Within HSE, Cu2 Lu2 S3 Se3 Sr2 (Cm) is found to have a mean Se NN distance of 2.462 Å and a mean S NN distance of 2.345 Å.